Calculations on Mg₂OsH₆ (#225) with DFT (r2SCAN) yield a conventional cell volume (36 atoms) of 293.4 Å³ and a volume per atom of 8.150 Å³.

Calculations on YSc₂InN₄ (#65) with DFT (r2SCAN) yield a conventional cell volume of 201.8 Å³ and a number of formula units Z of 2.

Calculations on thorium titanate (#12) with hybrid DFT (HSE06) yield a conventional cell volume (18 atoms) of 230.2 Å³.

With DFT (r2SCAN), we obtain for Hf4AsTe7 (P3m1) a conventional cell volume (Z = 1) of 371.5 Å³.

With SevenNet-0 (machine-learned potential), we obtain for Sr₂ZrSnO₆ (#12) a conventional cell volume of 281.7 Å³ and a number of formula units Z of 2.

Calculations on CsNaPd₄P₄ (#26) with DFT (r2SCAN) yield a conventional cell volume of 450.2 Å³ and a number of formula units Z of 2.

Calculations on TaNbC₂ (#187) with MS0 yield a conventional cell volume of 44.23 Å³, a number of formula units Z of 1 and a volume per atom of 11.06 Å³.

With GAM, we obtain for MgHf3N4 (Pm-3m) a conventional cell volume (Z = 1) of 91.45 Å³.

With DFT (r2SCAN), we obtain for Fr₃AlF₆ (#225) a conventional cell volume of 840.0 Å³ and a number of atoms in the cell of 40.

With DFT (r2SCAN), we obtain for Hf3ZrO (C2/m) a conventional cell volume (Z = 4) of 369.8 Å³.

Calculations on α-MoSi2 (I4/mmm) with PET-OMAD-S (machine-learned potential) yield a conventional cell volume (Z = 2) of 79.64 Å³.

With MACE-MPA-0 (machine-learned potential), we obtain for calcium hafnium sulfide (#148) a conventional cell volume (hexagonal axes, 30 atoms) of 717.0 Å³ and a volume per atom of 23.90 Å³.